According to DFT (PBEsol), ScRh₃B₂ (#191) (in the YRh₃B₂ lattice) (remark: without LO-TO splitting) has a highest zone-center phonon of 604 cm⁻¹.